Calculations on orthorhombic TaW3 (Immm, No. 71) with r2SCAN yield an elastic constant (C44) of 149 GPa, an elastic constant (C55) of 116 GPa and an elastic constant (C66) of 121 GPa. With r2SCAN, we obtain for α-U an elastic constant (C11) of 322 GPa, an elastic constant (C12) of 64.9 GPa, an elastic constant (C13) of 41.6 GPa, an elastic constant (C22) of 229 GPa, an elastic constant (C23) of 161 GPa and an elastic constant (C33) of 402 GPa. With r²SCAN+rVV10, we obtain for triclinic CsSb2S4 (P-1, No. 2) an elastic constant (C24) of 4.1 GPa, an elastic constant (C25) of 2.1 GPa, an elastic constant (C26) of -2.3 GPa, an elastic constant (C34) of -8.1 GPa, an elastic constant (C35) of 7.5 GPa and an elastic constant (C36) of 1.1 GPa. With r2SCAN, we obtain for monoclinic Na5OsO6 (C2/m, No. 12) an elastic constant (C46) of -1.6 GPa.